CoWP₂ (P6₃/mmc, #194) by DFT (r2SCAN) => heat capacity Cp at room temperature 88.0 J/(mol K), gravimetric heat capacity (T = 300 K) 0.289 kJ/(kg K), electronic part of the specific heat 1.2 J/(mol K)
K₃SbO₃ (P2₁3, #198) by DFT (r2SCAN) => entropy of lattice vibrations at 50 K 27.3 J/(mol K), entropy of lattice vibrations at 100 K 80.5 J/(mol K), entropy of lattice vibrations at 200 K 164.5 J/(mol K), entropy of lattice vibrations at 298 K 222.6 J/(mol K), entropy of lattice vibrations at 600 K 336.0 J/(mol K), entropy of lattice vibrations at 1000 K 422.8 J/(mol K)
Ba3Ca4Au4 (Immm) by DFT (r2SCAN) => energy above the convex hull 38 meV per atom, E_coh 3.18 eV atom⁻¹, DOS at the Fermi level 0.79 per eV per atom, Sommerfeld constant without mass enhancement 20.5 mJ/(mol K²), calculated density 6.20 g/cc, spin-orbit-corrected formation energy per atom -0.629 eV atom⁻¹
RuFe₂Si (Pmmm, #47) by DFT (r2SCAN) => energy above the convex hull 72 meV per atom, E_coh 5.35 eV atom⁻¹, DOS at the Fermi level 0.42 per eV per atom, Sommerfeld constant without mass enhancement 3.96 mJ/(mol K²), calculated density 8.27 g/cc
La2PtZn5 (Cmcm) by DFT (r2SCAN) => energy above the convex hull 31 meV per atom, E_coh 3.18 eV atom⁻¹, DOS at the Fermi level 0.55 per eV per atom, Sommerfeld constant without mass enhancement 10.40 mJ/(mol K²), calculated density 8.21 g/cc, spin-orbit-corrected formation energy per atom -0.560 eV atom⁻¹
Co₃PaP (I4mm, #107) by DFT (r2SCAN) => energy above the convex hull 101 meV per atom, E_coh 5.34 eV atom⁻¹, DOS at the Fermi level 0.53 per eV per atom, Sommerfeld constant without mass enhancement 6.25 mJ/(mol K²), calculated density 10.79 g/cc, spin-orbit-corrected formation energy per atom -0.573 eV atom⁻¹
Rh3SbTe5 (Pm) by PET-MAD, harmonic, at constant volume, on a structure that the potential relaxed and DFT didn't => harmonic heat capacity at 298 K by a learned potential 215.1 J/(mol K)
L21 SnPd₂Tb by DFT (r2SCAN) (remark: 4f levels left out) => energy above the convex hull 22 meV per atom, DOS at the Fermi level 0.48 per eV per atom, Sommerfeld constant without mass enhancement 4.56 mJ/(mol K²), calculated density 10.57 g/cc, spin-orbit-corrected formation energy per atom -0.894 eV atom⁻¹
Sc2MgSi2 (P4/mbm) by DFT (r2SCAN) => energy above the convex hull 0.0 meV per atom, E_coh 4.53 eV atom⁻¹, DOS at the Fermi level 0.31 per eV per atom, Sommerfeld constant without mass enhancement 3.60 mJ/(mol K²), calculated density 3.04 g/cc
InAg₅Sc₆ (Cmmm, #65) by DFT (r2SCAN) => energy above the convex hull 8 meV per atom, E_coh 3.73 eV atom⁻¹, DOS at the Fermi level 0.66 per eV per atom, Sommerfeld constant without mass enhancement 18.7 mJ/(mol K²), calculated density 6.28 g/cc
SnCuRhTi (F-43m, #216) by DFT (r2SCAN) => energy above the convex hull 52 meV per atom, E_coh 4.79 eV atom⁻¹, DOS at the Fermi level 0.13 per eV per atom, Sommerfeld constant without mass enhancement 1.24 mJ/(mol K²), calculated density 9.01 g/cc, spin-orbit-corrected formation energy per atom -0.472 eV atom⁻¹
CuCo₃Cr₂ (P4/mmm, #123) by PBEsol+DMFT => electronic specific heat coefficient 26.910 mJ/(mol K²)
La2NiCu (P21/m) by DFT (r2SCAN) => energy above the convex hull 11 meV per atom, E_coh 4.31 eV atom⁻¹, DOS at the Fermi level 0.97 per eV per atom, Sommerfeld constant without mass enhancement 9.16 mJ/(mol K²), calculated density 6.89 g/cc
TaGe (P2₁3, #198) by DFT (r2SCAN) => CV at 50 K 13.8 J/(mol K), CV at 100 K 32.2 J/(mol K), CV at 200 K 44.0 J/(mol K), CV at 298 K 47.2 J/(mol K), CV at 600 K 49.2 J/(mol K), CV at 1000 K 49.6 J/(mol K)
Cs2KVF6 (R-3m) by r2SCAN+U => entropy of lattice vibrations at 50 K 50 J/(mol K), entropy of lattice vibrations at 100 K 127 J/(mol K), entropy of lattice vibrations at 200 K 249 J/(mol K), entropy of lattice vibrations at 298 K 334 J/(mol K), entropy of lattice vibrations at 600 K 498 J/(mol K), entropy of lattice vibrations at 1000 K 623 J/(mol K)
Ga₃NiCa₂ (P6₃/mmc, #194) by DFT (r2SCAN) => energy above the convex hull 50 meV per atom, E_coh 3.39 eV atom⁻¹, DOS at the Fermi level 0.36 per eV per atom, Sommerfeld constant without mass enhancement 5.04 mJ/(mol K²), calculated density 5.17 g/cc
RhSeF (P3m1, #156) by r2SCAN+rVV10 => CV at 50 K 13.5 J/(mol K), CV at 100 K 36.6 J/(mol K), CV at 200 K 60.3 J/(mol K), CV at 298 K 67.8 J/(mol K), CV at 600 K 72.9 J/(mol K), CV at 1000 K 74.1 J/(mol K)
gamma-titanium aluminide (TiAl) (P4/mmm, #123) by PBEsol+DMFT => electronic specific heat coefficient 5.834 mJ/(mol K²)
CuPdHf (P4/nmm, #129) by DFT (r2SCAN) => energy above the convex hull 22 meV per atom, E_coh 5.31 eV atom⁻¹, DOS at the Fermi level 0.32 per eV per atom, Sommerfeld constant without mass enhancement 2.28 mJ/(mol K²), calculated density 12.07 g/cc, spin-orbit-corrected formation energy per atom -0.522 eV atom⁻¹
ZnHg₂O₃ (Pc, #7) by PET-MAD, harmonic, on a structure that the potential relaxed and DFT didn't => MLIP ratio of the top to the bottom of the first phonon gap (1 if gapless) 1.11, ZPE (MLIP) 48.1 meV per atom, vibrational entropy at 298 K from a machine-learning potential 186.0 J/(mol K)
CaScNi2P2 (P-3m1) by DFT (r2SCAN) => energy above the convex hull 7 meV per atom, E_coh 4.85 eV atom⁻¹, DOS at the Fermi level 0.27 per eV per atom, Sommerfeld constant without mass enhancement 3.90 mJ/(mol K²), calculated density 4.52 g/cc
Pd₉Ca₃GeB₂ (P-3m1, #164) by DFT (r2SCAN) => energy above the convex hull 71 meV per atom, E_coh 4.58 eV atom⁻¹, DOS at the Fermi level 0.35 per eV per atom, Sommerfeld constant without mass enhancement 12.3 mJ/(mol K²), calculated density 7.63 g/cc
W₂Ba₂N₅ (C2/m, #12) by DFT (r2SCAN) => energy above the convex hull 0.0 meV per atom, E_coh 5.80 eV atom⁻¹, DOS at the Fermi level 0.12 per eV per atom, Sommerfeld constant without mass enhancement 2.52 mJ/(mol K²), calculated density 7.80 g/cc, spin-orbit-corrected formation energy per atom -0.909 eV atom⁻¹
Sn₂Ag₂Ca₃P₄ (P-3m1, #164) by r2SCAN+rVV10 => energy above the convex hull 67 meV per atom, E_coh 3.79 eV atom⁻¹, DOS at the Fermi level 0.11 per eV per atom, Sommerfeld constant without mass enhancement 2.8 mJ/(mol K²), calculated density 4.49 g/cc, spin-orbit-corrected formation energy per atom -0.690 eV atom⁻¹